Computed values

Formula	Space group	Method	Remark	Result
La$_2$ZrScGe$_2$	Immm	HSE06	-	unit cell volume 310.3 Å³; number of formula units Z 2
La$_2$Ag$_2$O$_5$	C2/m	r²SCAN	-	unit cell volume 273.0 Å³; number of formula units Z 2
Ba$_4$NiP	P2/m	SG4	-	cell volume V (6 atoms) 267.8 Å³
M-type LuTaO4	C2/c	r²SCAN	-	cell volume (24 atoms) 283.9 Å³; volume per atom 11.83 Å³
KNi2SnAs	P3m1	r²SCAN	-	volume of the unit cell (5 atoms) 112.1 Å³
C	Ia-3	PBE	-	volume of the conventional unit cell 89.72 Å³; number of atoms in the cell 16
Pd$_4$Au$_5$Zn	P4/mmm	r²SCAN	-	cell volume V 160.4 Å³; number of atoms in the cell 10
WMo$_3$Se$_8$	P$\bar{6}$m2	HSE06+D3(BJ)	-	volume of the conventional unit cell 226.2 Å³; number of formula units Z 1
Nb$_2$GaC (niobium gallium carbide)	R$\bar{3}$m	PBEsol	-	cell volume V (hexagonal axes, 12 atoms) 171.7 Å³
AgBiTe$_2$ (silver bismuth telluride)	I$\bar{4}$2d	N12-SX	-	unit cell volume 615.9 Å³; number of atoms in the cell 16
γ-nitrogen (N)	-	HSE06+D3	doubtful: two programs disagree under rVV10	cell volume V 84.12 Å³; number of atoms in the cell 4
GdZnSi	P$\bar{6}$m2	PBE	-	volume of the conventional unit cell 60.69 Å³; number of atoms in the cell 3; volume per atom 20.23 Å³
Mg$_2$CdZn$_3$Se$_6$	P3m1	CHGNet 0.3.0+D3(BJ) (machine-learned potential)	-	unit cell volume (12 atoms) 295.9 Å³
zincblende magnesium selenide	-	r²SCAN	-	conventional cell volume (8 atoms) 209.4 Å³
Ti$_6$MoFe	I4/mmm	EAM (force field)	-	unit cell volume (16 atoms) 263.3 Å³
YGa$_2$	Fd$\bar{3}$m	MACE-MPA-0 (machine-learned potential)	-	unit cell volume 468.9 Å³; number of formula units Z 8
Zr2Ir2Al3Ga	Cm	r²SCAN	-	conventional cell volume 270.5 Å³; number of formula units Z 2
ScF$_3$ (scandium fluoride)	Pm$\bar{3}$m	B3LYP	-	unit cell volume (4 atoms) 66.64 Å³
Ta$_3$Nb$_3$P$_2$N$_4$	P1	PET-OMAD-S (machine-learned potential)	-	cell volume (12 atoms) 149.3 Å³
SbAsO$_4$	Pnma	r²SCAN	-	cell volume V 378.0 Å³; number of formula units Z 4
BaCdCu2O4	Cmmm	PBEsol	-	volume of the unit cell (Z = 2) 250.3 Å³
SrAu3Ga4	P4/mmm	MACE-MPA-0 (machine-learned potential)	-	unit-cell volume 171.9 Å³; number of atoms in the cell 8
AlNiP	I4/mmm	PBEsol	-	cell volume (12 atoms) 156.3 Å³
DyGa$_2$Sn$_{14}$	F$\bar{4}$3m	r²SCAN	-	unit cell volume 2260 Å³; number of atoms in the cell 68; volume per atom 33.23 Å³
EuRh$_4$As$_3$	P4/mmm	r²SCAN	-	unit cell volume (8 atoms) 140.6 Å³
Ba$_2$Sc$_2$O$_5$	P2$_1$/c	PBEsol	-	unit-cell volume 386.4 Å³; number of formula units Z 2; volume per atom 21.46 Å³
simple cubic bismuth	-	r2SCAN+rVV10	-	unit-cell volume (1 atom) 33.81 Å³
Cr3Mn	Immm	r²SCAN	-	volume of the unit cell (Z = 2) 109.0 Å³
RhIrAl$_2$	P4/mmm	PBEsol	-	unit-cell volume 52.95 Å³; number of formula units Z 1
B2 VRu	Pm-3m	HSEsol	doubtful: a missing or small moment may come from starting with too little spin, or none	cell volume 25.66 Å³; number of formula units Z 1; volume per atom 12.83 Å³
Pd3Ag2Sn	Cmmm	r2SCAN+SOC	-	unit cell volume (12 atoms) 198.2 Å³; volume per atom 16.51 Å³
BaGaSiF	P4/nmm	SCAN+rVV10	-	unit cell volume 170.5 Å³; number of atoms in the cell 8